Calculated properties

With HSE06 hybrid DFT, we obtain for ordered YTe<sub>0.75</sub>Se<sub>1.25</sub> (Fmm2) a cell volume of 1203 Å³, a number of atoms in the cell of 48 and a volume per atom of 25.05 Å³.
Calculations on Cd4BeSeTe4 (R3m) with PET-OMat-S (machine-learned potential) yield a unit cell volume (hexagonal axes, 30 atoms) of 966.9 Å³.
Calculations on PbSb<sub>2</sub>Sn (R3m) with PBE+D3(BJ) yield a volume of the unit cell (hexagonal axes, 12 atoms) of 480.3 Å³.
Calculations on BrCN (Pmmn) with rVV10 yield a unit cell volume (Z = 2) of 128.1 Å³ and a volume per atom of 21.35 Å³.
Calculations on Al<sub>28</sub>MgO<sub>42</sub> (P3) with r2SCAN meta-GGA yield a unit-cell volume (71 atoms) of 625.5 Å³.
Calculations on ordered Hg<sub>0.5</sub>Zn<sub>0.5</sub>S<sub>0.5</sub>Te<sub>0.5</sub> (R3m) with Stillinger-Weber (force field) yield a unit cell volume (hexagonal axes, 12 atoms) of 319.4 Å³.
Calculations on Cu2Co3Mn3O16 (Cm) with r2SCAN+U yield a conventional cell volume of 484.3 Å³ and a number of atoms in the cell of 48.
With revPBE+D3, we obtain for In<sub>3</sub>Lu<sub>5</sub> (P6<sub>3</sub>/mcm) a cell volume of 417.6 Å³ and a number of atoms in the cell of 16.
Calculations on Sb2SiSe5 (P-3m1) with r2SCAN+rVV10 yield a unit cell volume of 196.6 Å³ and a number of atoms in the cell of 8.
With DFT (PBEsol), we obtain for GaNTi<sub>3</sub> (P4/mbm) a unit-cell volume (Z = 2) of 133.8 Å³ and a volume per atom of 13.38 Å³.
Calculations on Cl<sub>5</sub>CoKMg (C2/c) with r2SCAN+U+rVV10 yield a cell volume V (32 atoms) of 799.4 Å³.
Calculations on AlGaP<sub>2</sub> (P3m1) with DFT (PBEsol) yield a unit-cell volume of 81.15 Å³ and a number of formula units Z of 1.